TaZrAs2 (P-6m2, #187) by PET-OMat-S (machine-learned potential) (remark: without LO-TO splitting) => highest optical phonon frequency at Γ 255 cm⁻¹
B-niobium pentoxide (C2/c, #15), for T = 600 K by r²SCAN => median MFP of heat-carrying phonons 11 nm, median vg of heat-carrying phonons 3.2 km s⁻¹, median phonon scattering time for heat-carrying modes 3.4 ps